First-principles data

- Se6 Sn2 Te1 (C2/m), Er substitutional on Te, Δμ at the growth limit of lowest defect ΔHf: r2SCAN+rVV10 with HSE06 band edges formation energy with Fermi level at valence band top (charge 0) 0.92 eV, formation energy with Fermi level at valence band top (charge -1) 0.93 eV
- monoclinic Ca6Sb2AsP (P21/c, #14), Li at the Ca position (Li_{Ca}), 4e (0.37, 0.05, 0.25), under optimal growth conditions for forming this defect: r2SCAN+rVV10 with HSE06 band edges (remark: further charges may be stable) formation energy with Fermi level at valence band top (charge 0) 1.61 eV, formation energy with Fermi level at valence band top (charge -1) 1.91 eV